Simulation summary

a film of HfW<sub>2</sub> (110) (Fd-3m) on ZrCoBi (110) (F-43m) was studied in r2SCAN+rVV10 with HSE06 band edges (remark: this method failed a lab check: a barrier's change between two metals on one substrate), where its n-type SBH equals 0.508 eV and its p-type SBH equals 0.788 eV. tetragonal BiPt<sub>7</sub>Sb<sub>2</sub> (#139) was studied in r2SCAN meta-GGA, where its color coordinate L* equals 83, its a* coordinate in CIELAB color space equals -3, its b* coordinate in CIELAB colour space equals 4 and its chroma C* equals 5. Within r2SCAN+rVV10, a V<sub>In</sub> (q = 0) center in rhombohedral In<sub>3</sub>Te<sub>4</sub> (#166) (site 3a at 0 0 0, In-rich) is found to have a formation energy before relaxation of 1.34 eV. Within r2SCAN+rVV10, LaYCl6 (R-3) is found to have an electron effective mass in the ab plane of 27 mₑ and an electron mass parallel to the c-axis of 22 mₑ. Within HSE06 hybrid DFT, monoclinic Sc<sub>2</sub>UCa<sub>3</sub>As<sub>6</sub> (#12) is found to have a theoretical energy band gap of 1.4 eV. Electrons in PbZrF6 (Cmme) was studied in HSE06 + spin-orbit coupling, where its Seebeck coefficient S at room temperature and doping concentration 1e+18 cm⁻³ equals -703 uV/K, its Seebeck coefficient S at room temperature and doping concentration 1e+19 cm⁻³ equals -505 uV/K, its Seebeck coefficient S at room temperature and doping concentration 1e+20 cm⁻³ equals -312 uV/K and its Seebeck coefficient S at room temperature and doping concentration 1e+21 cm⁻³ equals -130 uV/K. monoclinic TiMn<sub>2</sub>S<sub>4</sub> (#8) was studied in r2SCAN meta-GGA, where its vibrational free energy at 50 K equals 37 meV/atom, its vibrational free energy at 100 K equals 34 meV/atom, its vibrational free energy at 200 K equals 19 meV/atom, its vibrational free energy at 298 K equals -7 meV/atom, its vibrational free energy at 600 K equals -128 meV/atom and its vibrational free energy at 1000 K equals -346 meV/atom. Within PBEsol+DMFT, tetragonal Al<sub>5</sub>FeHf (#123) is found to have a highest long-lived on-site d-electron moment in the paramagnetic (PM) phase of 0.197 μB, an instantaneous d-shell moment (maximum over sites) of 1.636 μB and an effective mass enhancement of 1.181. tetragonal TlInTe2 (I4/mcm) (at 1.5 GPa) was studied in DFT (PBEsol) (remark: doubtful: the smearing may have much effect on the result), where its lowest zone-center optical phonon frequency (negative if imaginary) equals 21.38 cm-1. Within rMGGAC, cubic hafnium(IV) nitride (#220) is found to have a theoretical energy band gap of 1.5 eV. As measured, it has a band gap of 1.8 eV (cubic (c-Hf3N4)). Within r2SCAN meta-GGA, ZnAlON (Pmn21) (temperature: 300) is found to have a LTC in the direction of easiest heat flow at room temperature from the phonon Boltzmann equation at the r2SCAN level of 43.22 W/m-K, a r2SCAN-BTE orientationally averaged lattice thermal conductivity at room temperature in the isotopically pure limit of 37.65 W/m-K, a Γ<sub>4ph</sub>/Γ<sub>total</sub> of heat-carrying phonons at room temperature (r2SCAN, BTE) of 5.8 %, a phonon mean-free-path at a normalised accumulated thermal conductivity of 0.5 at room temperature (Peierls–Boltzmann equation, r²SCAN) of 200.0 nm, an a-axis lattice thermal conductivity at room temperature (r2SCAN, phonon BTE) of 43.22 W/m-K and a κ<sub>ph</sub>(300 K) parallel to b from the Peierls–Boltzmann equation at the r²SCAN level of 26.68 W/m-K. Within OFR2, hexagonal BiPd<sub>2</sub>Te (#187) is found to have a near-Fermi-level density of states (DOS, window half-width ≈ 0.2 eV) of 0.515 states/eV per atom and an average Fermi velocity of 5.871 10⁵ m/s.